Computed values

r²SCAN+rVV10 gives Cu2GaSnTe4 in I-42m a unit cell volume (16 atoms) of 466.9 Å³.